{"formula": "LiLu2RuO6", "sg": "No. 14", "case": "-2.4% uniaxial strain along [010], other dimensions held", "xc": "r2SCAN", "lowest optical phonon frequency at Γ (imaginary shown as negative) [cm^-1]": 60.38}
{"formula": "BeGa2SiP4", "sg": "I-4", "xc": "r²SCAN+rVV10", "ρ [g/cm³]": 3.42, "E_coh per atom [eV/atom]": 4.10}
{"formula": "MgGaAl", "sg": "No. 62", "xc": "r2SCAN", "average interband contribution to Im(ε) in the 800–2500 nm range": 45}
{"formula": "C4H5EuN2O7S", "sg": "No. 14", "xc": "r²SCAN+rVV10", "magnetic moment at the Eu site [Bohr magnetons]": 5.98}
{"formula": "Sr2Pd4Si3", "sg": "No. 64", "xc": "r2SCAN", "Re(ε) at 633 nm": -7.1, "ε2 at 633 nm": 16}
{"formula": "K4AgAsSe(11-20) surface", "sg": "No. 160", "xc": "r²SCAN+rVV10", "surface formation energy [J/m^2]": 0.36}
{"formula": "In2AsP(001) surface", "sg": "No. 115", "case": "terminated by half a plane of In over P, from the bulk band edges", "xc": "r²SCAN+rVV10", "surface ionization potential [eV]": 4.90}
{"formula": "Ca3Ti3Cu4", "sg": "No. 176", "xc": "r2SCAN", "remark": "the magnetic order is undecided", "net magnetization [μB per atom]": 0.00}
{"formula": "Sc5HfAg4", "sg": "No. 123", "xc": "r2SCAN", "a-axis lattice constant [Å]": 3.341, "lattice parameter c [Å]": 18.43, "ρ [g/cm³]": 6.738, "avg. NN distance rNN [Å]": 2.974, "average bond length from Hf to its 12 closest atoms [Å]": 3.232}
{"formula": "Ta6NbMo2", "sg": "No. 12", "xc": "r2SCAN", "optical reflectivity R at 450 nm [%]": 52, "optical reflectivity R at 550 nm [%]": 52, "optical reflectivity R at 633 nm [%]": 54, "optical reflectivity R at 650 nm [%]": 55}
{"formula": "Y3Au3Al8", "sg": "C2/m", "xc": "r2SCAN", "volume-normalized absorption cross section of a small nanosphere in water (400–700 nm) [μm²/μm³]": 13, "volume-normalized absorption cross section of a small nanosphere in water (700–1350 nm) [μm²/μm³]": 4.6}
{"formula": "Ta4Ni2C", "sg": "No. 227", "xc": "r2SCAN", "√⟨u²⟩ per Cartesian component for Ta at 0 K [Å]": 0.028, "√⟨u²⟩ per Cartesian component for Ni at 0 K [Å]": 0.041, "√⟨u²⟩ per Cartesian component for C at 0 K [Å]": 0.048}
{"formula": "ZnV2O4", "sg": "No. 8", "xc": "r²SCAN+U", "enthalpy of formation [eV/atom]": -2.27}
{"formula": "Fr4PoSe", "sg": "No. 123", "xc": "r²SCAN+SOC", "valence-band spin splitting [meV]": 0.00, "valence-band spin-splitting constant [eV Å]": 0.00, "CB spin splitting [meV]": 0.00, "conduction-band spin-splitting coefficient α [eV Å]": 0.00}
{"formula": "Tl2PbHgCl6", "sg": "No. 146", "xc": "r²SCAN+rVV10", "in-plane (ab) hole effective mass [m_e]": 0.79, "mh* (∥ c) [m_e]": 0.89}
{"formula": "α-Si3N4", "expt.": "Si3N4 (amorphous): electron mass 0.5 m_e (film, approximate value)", "xc": "r2SCAN", "electron effective mass in the ab plane [m_e]": 0.84, "electron effective mass along c [m_e]": 0.84}